## Zn₃BeSe₄ (space group P4̄3m)
DFT-r2SCAN results
mean atomic volume: 21.3 A^3/atom

## Sr₃MgGe₂ (space group Ibam), temp. 600 K
DFT-r2SCAN results
lattice thermal conductivity along the a axis within a single 100 nm grain: 0.77 W/(m K)
grain-interior phonon thermal conductivity parallel to b at 100 nm grain size: 0.71 W/(m K)
κL ∥ c (within one 100 nm grain): 0.78 W/(m K)

## Hf3NiCu2Al3 (space group P-62m)
DFT-r2SCAN results
intensity reflection coefficient at 450 nm: 52 %
intensity reflection coefficient at 550 nm: 53 %
intensity reflection coefficient at 633 nm: 54 %
intensity reflection coefficient at 650 nm: 54 %

## SrHfZn₄ (space group P6/mmm)
DFT-r2SCAN results
average Sr Bader charge: 1.39 e
average Hf Bader charge: 1.41 e
average Zn Bader charge: -0.70 e

## Sn₃VS₂Se₆ (space group P3m1)
r2SCAN+rVV10 results
DOS near EF (about ±0.4 eV): 0.264 states/eV per atom
spin polarisation of the electronic states near the Fermi level: 67.26 %
maximum local spin moment: 1.611 Bohr magnetons

## Li₅AgO₄ (space group Fddd)
DD-r2SCANH with spin-orbit coupling results
calculated energy band gap: 4.01 eV

## CeMg2Si2-type BaPd₂As₂, holes
r2SCAN with spin–orbit coupling results
remark: The undoped crystal's own electrons and holes change the coefficient by 10 μV/K or more up to 10²¹ per cm³ at 300 K, up to 10²¹ at 600 K and up to 10²¹ at 900 K, and the second set's often at heavier doping and lower temperature too. Those values, of which some even have their sign reversed, hang on the overlap, and on giving electrons and holes the same relaxation time. r2SCAN can close a real gap
S (900 K, doping 1e+18 cm⁻³): -16 μV/K
S (900 K, doping 1e+19 cm⁻³): -16 μV/K
S (900 K, doping 1e+20 cm⁻³): -16 μV/K
S (900 K, doping 1e+21 cm⁻³): -19 μV/K

## Ag₂In₂GeO₆ (space group C2/m), temp. 600 K
DFT-r2SCAN results
frequency ω at which the normalized cumulative κL reaches 50%: 58 cm-1
frequency ω at which the normalized cumulative κL reaches 90%: 196 cm-1

## beta-Li2TiO3 (space group C2/c), electrons
HSE06 with spin–orbit coupling results
S (300 K, doping 1e+18 cm⁻³): -653 μV/K
S (300 K, doping 1e+19 cm⁻³): -456 μV/K
S (300 K, doping 1e+20 cm⁻³): -263 μV/K
S (300 K, doping 1e+21 cm⁻³): -99 μV/K

## Ta₃As₂ (space group P4/m)
SevenNet-l3i5 (machine-learned potential) results
mean atomic volume: 17.4 A^3/atom

## CsGdSe₂ (space group R3̄m)
PBEsol+U results
maximum local spin moment: 6.876 Bohr magnetons

## Cd₃(BO₃)₂ (space group P1̄)
DFT-r2SCAN results
effective mass of electrons: 0.40 mₑ